[DFT (r2SCAN)] ScTi2Tc2 (R-3m): total magnetic moment = 0.00 μB per formula unit
[HSEsol] Li4HgS3 (Cc): total magnetic moment = 0.00 μB/formula unit
[DFT (r2SCAN)] Sr2Ca3N10 (I4/mmm): total spin moment per formula unit = 0.00 μB
[hybrid DFT (HSE06)] iron(II) niobate (FeNb2O6) (C2/m) (remark: other calculations of this phase find no net moment): total spin moment = 4.00 μB/formula unit
[hybrid DFT (HSE06)] GaHg2AgSe4 (I-4): magnetic moment = 0.00 μB per formula unit
[DFT (r2SCAN)] AmCs3Sb2O6 (P-3m1): magnetic moment per formula unit = 6.0 μB
[DFT (r2SCAN)] CoYH6 (R-3m): total spin moment = 0.00 μB/formula unit
[DFT (r2SCAN)] ZrVSb (I4/mmm): magnetic moment per formula unit = 0.00 μB